Computed values

TASK predicts that Ga2Al4P3Sb3 in #115 has an effective mass of electrons of 0.23 m₀.
r2SCAN predicts that LaRh3P in I4mm has a single-crystal elastic constant C11 of 230 GPa, a single-crystal elastic constant C12 of 114 GPa, a single-crystal elastic constant C13 of 143 GPa, a single-crystal elastic constant C33 of 213 GPa, a single-crystal elastic constant C44 of 42.2 GPa and a single-crystal elastic constant C66 of 77.4 GPa.
r2SCAN predicts that Ti6BAs2 in #189 has a single-crystal elastic constant C11 of 307 GPa, a single-crystal elastic constant C12 of 94.6 GPa, a single-crystal elastic constant C13 of 93.1 GPa, a single-crystal elastic constant C33 of 240 GPa and a single-crystal elastic constant C44 of 116 GPa.
r2SCAN gives MnCo2AlGe2 in P-3m1 a ΔH_f of -0.12 eV/atom.
HSE06 gives MoSBr in F-43m a theoretical bandgap of 1.79 eV.
r2SCAN+U predicts that K3LiCr2Cl9 in P-3m1 has a net spin moment of 0.47 μB per atom.
r2SCAN predicts that Cu4MgGa2Al2O4(AsO4)4 in P1 has a saturation magnetic polarisation J_s of 0.052 T and a spin polarization P at the Fermi energy of -100 %.
HISS predicts that NbRuMo4 in #65 has a theoretical bandgap of 0.00 eV.
r2SCAN gives crystalline Ag deposited on a-ZrO2, with 7 interfacial O atoms per nm² (remark: a learned potential made the glass) a Φ_m of the separated electrode of 5.505 eV and a rigid work of separation of 2.926 J/m^2.
r2SCAN gives Ca10AlTi8TaSi10O50 in P-1 a bulk modulus of 134 GPa.
r2SCAN gives Sc6Pt5Zn in #71 a mean Sc Bader volume of 10.3 Å³, a mean Pt Bader volume of 26.6 Å³ and a mean Zn Bader volume of 18.9 Å³.
r2SCAN gives RbVO(P2O7) in #14 a single-crystal elastic constant C11 of 115 GPa, a single-crystal elastic constant C12 of 22.3 GPa, a single-crystal elastic constant C13 of 12.6 GPa, a single-crystal elastic constant C22 of 65.7 GPa, a single-crystal elastic constant C23 of 10.4 GPa and a single-crystal elastic constant C33 of 37.3 GPa.
HSE06 predicts that F on O's site in Sr2CoTaO6 in Fm-3m has a charge-state transition level (+/0) referenced to the VBM of 2.54 eV and a charge-state transition level (+/0) under the CBM of 1.44 eV.
r2SCAN predicts that ThMo2Si2C in #123 has a net spin moment of 0.00 μB per atom.
r2SCAN+rVV10 gives amorphous Hf67Si27Zr6 oxide (remark: a learned potential made the glass; this method failed its lab check; its conductivities tend to be low) a k_AF (T = 100 K) of 0.341 W/mK, a k_AF (T = 150 K) of 0.463 W/mK, a k_AF (T = 200 K) of 0.558 W/mK, a k_AF (T = 250 K) of 0.628 W/mK, a k_AF (T = 400 K) of 0.749 W/mK and a k_AF (T = 500 K) of 0.789 W/mK.
r2SCAN+rVV10 predicts that AlO(OH) in Cmc21 has a bulk modulus of 118 GPa. Measurements on AlO(OH) (phase not stated) find a bulk modulus of 134 GPa.